First-principles data

According to r2SCAN+rVV10, CaH2Te2 (P-3m1) has a volume of the conventional unit cell (Z = 1) of 135.5 Å³.